Calculations on TiTaNbC3 in No. 107 with GGA-PBE yield a volume of 10.9 Å^3/atom.
With r²SCAN+U, we obtain for FeF4 in Cmce a density of 3.49 g cm⁻³ and an E_compound − E_competing phases of 29 meV/atom.